Compound & Space group & Theory & Result \\
\hline
Sr$_3$Pt$_2$Sb$_2$HI & R3m & r2SCAN+rVV10 & cell volume (hexagonal axes, 27 atoms) 720.6 Å³ \\
Y$_2$Fe$_3$Ir & P6$_3$/mmc & r²SCAN & volume of the unit cell 206.2 Å³; number of atoms in the cell 12; volume per atom 17.18 Å³ \\
chalcopyrite AgGaSe$_2$ & I$\bar{4}$2d & r2SCAN+rVV10 & cell volume V (Z = 4) 391.5 Å³ \\
CaMg3Ni2H8 & P21 & r²SCAN & volume of the conventional unit cell (28 atoms) 284.5 Å³ \\
Sn$_3$Te$_2$Se & P$\bar{3}$m1 & GGA-PBEsol & conventional cell volume 176.4 Å³; number of atoms in the cell 6 \\
Na$_2$SrSnS$_4$ & I$\bar{4}$2m & PET-MAD-S 1.6 (machine-learned potential) & unit-cell volume (Z = 2) 406.1 Å³ \\
Mo2O3 & C2/m & r²SCAN & volume of the conventional unit cell (10 atoms) 109.2 Å³; volume per atom 10.92 Å³ \\
fluorite-type SrCl2 & Fm-3m & PET-MAD-S 1.6 (machine-learned potential) & unit cell volume 341.4 Å³; number of atoms in the cell 12 \\
K$_2$PdTe$_2$ & Immm & GGA-PBEsol & volume of the conventional unit cell (10 atoms) 317.6 Å³ \\
TaNbBi$_2$ & Imm2 & LDA & volume of the unit cell 177.0 Å³; number of formula units Z 2; volume per atom 22.13 Å³ \\
NaLiCaMgP$_2$ & P3m1 & r²SCAN & unit-cell volume (6 atoms) 115.2 Å³ \\
Cu$_2$GaAlS$_4$ & I$\bar{4}$ & PBEsol+D3 & conventional cell volume 289.2 Å³; number of formula units Z 2 \\
CdBeS2 & I-42d & HSE & volume of the conventional unit cell 303.7 Å³; number of formula units Z 4 \\
Sc3VO6 & R-3 & r²SCAN & volume of the unit cell (hexagonal axes, Z = 6) 688.2 Å³ \\
Sc$_2$ZnAl$_2$ & P4/mbm & r²SCAN & unit cell volume (10 atoms) 190.2 Å³ \\
double perovskite Ca$_2$AlNbO$_6$ & - & r²SCAN & volume of the unit cell (Z = 2) 221.2 Å³ \\
Mo$_3$Co$_3$Al$_2$ & R32 & EAM (force field) & volume of the unit cell (hexagonal axes) 355.2 Å³; number of formula units Z 3 \\
Sr$_4$Ca$_3$Au$_2$ & C2/m & AM05 & unit cell volume 672.4 Å³; number of formula units Z 2 \\
Ga$_2$BP$_3$ & Imm2 & r2SCAN+D4 & volume of the conventional unit cell 202.4 Å³; number of formula units Z 2 \\
Magnéli phase Ti$_5$O$_9$ & - & r²SCAN & conventional cell volume (Z = 2) 295.1 Å³ \\
Hf$_8$ON$_2$ & C2/m & r²SCAN & volume of the unit cell (Z = 2) 368.3 Å³ \\
Ca$_2$HgNSb & P4/mmm & r²SCAN & cell volume V (Z = 1) 109.2 Å³ \\
K$_3$NaW$_2$O$_8$ & C2/c & r²SCAN & unit cell volume 955.9 Å³; number of formula units Z 4 \\
Ca$_4$Pd$_7$Ge$_6$ & I4/mmm & r²SCAN & volume of the unit cell 653.8 Å³; number of atoms in the cell 34 \\